First-principles data

Compound & Symmetry & Case & Method & Remark & Result \\
\hline
TiRu2Ni3Al4 & P4mm & (110) surface, 8.4 Å film & r2SCAN & doubtful & density of states within about 0.2 eV of the Fermi energy 0.542 states/eV per atom \\
Mn2NiCuSb2 & R3m, No. 160 & - & r2SCAN & - & DOS(EF) (with SOC) 0.18 per eV per atom \\
RbBa3CrTiRu2O12 & Cmme, No. 67 & - & r2SCAN & - & G 111 GPa; elastic modulus 274 GPa \\
alpha-tellurium dioxide & P4_12_12, No. 92 & interstitial Cu atom & HSE06 & - & (2+/+) CTL above the VBM 1.50 eV; (2+/+) CTL below the CBM 2.65 eV; (+/-) CTL above the VBM 2.83 eV; (+/-) CTL below the CBM 1.32 eV \\
LaCu2Ag2 & I4/mmm, No. 139 & - & r2SCAN & - & Re(ε) at 633 nm -9.8; absorptive part ε2 of the complex permittivity for 633 nm light 8.9 \\
Li2Tl2GeTe4 & Fmm2, No. 42 & - & r2SCAN+rVV10 & - & lithium electric field gradient (Vzz) -0.033 ×10²¹ V/m²; EFG asymmetry parameter η at the Li site 0.72; Li NQCC (absolute value) 0.032 MHz; highest zero-field quadrupole resonance frequency of the Li nuclei 0.017 MHz; thallium electric field gradient (Vzz) -5.73 ×10²¹ V/m²; EFG asymmetry parameter η at the Tl site 0.57 \\
amorphous Nb2O5 & - & interstitial Ag, mean over sites & r2SCAN & the same calculation in HSE06 failed its lab check; a learned potential made the glass & (3+/2+) CTL above the VBM 0.80 eV; (2+/+) CTL above the VBM 0.62 eV; (+/0) CTL above the VBM 3.13 eV; (3+/+) CTL above the VBM 0.71 eV \\
BaMn2CmO5 & P4/mmm, No. 123 & - & r2SCAN+U & - & magnetic moment per Cm site 6.50 Bohr magnetons \\